Compound, Space group, Case, Method, Remark, Result
MnMo2O8, "P-1, No. 2", -, HSE06, -, calculated least direct gap 3.38 eV
Ba2YCrO6, "Fm-3m, No. 225", -, HSE06, -, calculated least direct gap 1.85 eV
Li3Ti2V3FeCo4Ge5, "Imm2, No. 44", -, HSE06, -, calculated least direct gap 1.47 eV
Na5Zr2F13, "C2/m, No. 12", -, HSE06, -, calculated least direct gap 8.61 eV; calculated band gap with spin-orbit coupling 8.58 eV
Bi2ZrO5, "Pnma, No. 62", -, r2SCAN, -, calculated least direct gap 1.90 eV; calculated band gap with spin-orbit coupling 1.52 eV
strontium tetraborate, "Pmn21, No. 31", -, r2SCAN, -, calculated least direct gap 8.38 eV
Cs3Ag2ScCl8, "P-3m1, No. 164", -, HSE06, -, calculated least direct gap 4.64 eV; calculated band gap with spin-orbit coupling 4.59 eV
CaTcO4Br, "C2/m, No. 12", -, HSE06, -, calculated least direct gap 2.83 eV; calculated band gap with spin-orbit coupling 2.67 eV
BaLa2PtO5, "P4/mbm, No. 127", -, HSE06, -, calculated least direct gap 3.97 eV; calculated band gap with spin-orbit coupling 3.51 eV; calculated least direct gap with spin-orbit coupling 3.70 eV
ordered Sr0.25Ca0.75Br2, "R-3m, No. 166", -, HSE06, -, calculated least direct gap 5.67 eV; calculated band gap with spin-orbit coupling 5.59 eV
Tl2Sr2O5, "Cmc21, No. 36", -, HSE06, -, calculated least direct gap 2.57 eV; calculated band gap with spin-orbit coupling 2.18 eV
lithium cyanide, "Pnma, No. 62", -, HSE06, -, calculated least direct gap 7.31 eV; calculated band gap with spin-orbit coupling 7.31 eV
CsCl2F, Pnma, -, HSE06, -, calculated least direct gap 4.54 eV
Rb2HfSi3O9, P63/m, -, HSE06, -, calculated least direct gap 6.88 eV; calculated band gap with spin-orbit coupling 6.65 eV; calculated least direct gap with spin-orbit coupling 6.88 eV
Fr3BeH5, "I4/mcm, No. 140", -, r2SCAN, -, calculated least direct gap 2.95 eV; calculated band gap with spin-orbit coupling 2.86 eV; calculated least direct gap with spin-orbit coupling 2.93 eV
gadolinium pyrosilicate, "P21/c, No. 14", -, HSE06, -, calculated least direct gap 6.57 eV
MnGeP2, I-42d, -, BLYP, -, calculated least direct gap 0.63 eV
Ba2Fe2O5, P4/mmm, -, HSE06, -, calculated least direct gap 2.57 eV
BaCuAlP2, Cmme, -, HSE06, -, calculated least direct gap 1.30 eV; calculated band gap with spin-orbit coupling 0.86 eV
Dy3NiAlS7, "P63, No. 173", -, HSE06, 4f levels left out, calculated least direct gap 2.99 eV
Yb3SbIBr2, "P4/mmm, No. 123", -, HSE06, -, calculated least direct gap 1.21 eV; calculated band gap with spin-orbit coupling 0.96 eV; calculated least direct gap with spin-orbit coupling 0.96 eV
KCo2Se2, "I4/mmm, No. 139", -, GW (G₀W₀@r²SCAN), -, calculated least direct gap 0.66 eV; calculated band gap with spin-orbit coupling 0.58 eV; quasiparticle weight at valence top 0.58; quasiparticle weight at conduction bottom 0.65
CaCeN2, "R-3m, No. 166", -, r2SCAN, -, calculated least direct gap 1.79 eV
Y4N2Te2Se, "C2/m, No. 12", -, HSE06, -, calculated least direct gap 1.14 eV; calculated band gap with spin-orbit coupling 1.04 eV; calculated least direct gap with spin-orbit coupling 1.10 eV
Tl2CO3, C2/m, -, HSE06, -, calculated least direct gap 4.01 eV; calculated band gap with spin-orbit coupling 3.47 eV; calculated least direct gap with spin-orbit coupling 3.85 eV
cesium hexaiodotellurate, "Fm-3m, No. 225", geometry optimized at the r²SCAN+rVV10 level, G₀W₀@r²SCAN, -, calculated least direct gap 2.80 eV
Li5Fe3Sn2O10, "P-1, No. 2", -, r²SCAN+U, -, calculated least direct gap 1.20 eV; calculated band gap with spin-orbit coupling 1.16 eV
Sr2VWO6, "Fm-3m, No. 225", -, r²SCAN+U, -, calculated least direct gap 0.93 eV; calculated band gap with spin-orbit coupling 0.47 eV
Na2LaHgF8, "P-1, No. 2", -, HSE06, -, calculated least direct gap 2.33 eV; calculated band gap with spin-orbit coupling 2.06 eV
NaAgSn2I6, "R3, No. 146", -, r²SCAN+rVV10, -, calculated least direct gap 1.71 eV; calculated band gap with spin-orbit coupling 1.41 eV
C26H29HgNO3, "P1, No. 1", -, HSE06, -, calculated least direct gap 4.00 eV; calculated band gap with spin-orbit coupling 3.82 eV; calculated least direct gap with spin-orbit coupling 3.98 eV
beta-Ge3N4, P63/m, -, HSE06, -, calculated least direct gap 3.70 eV; calculated band gap with spin-orbit coupling 3.70 eV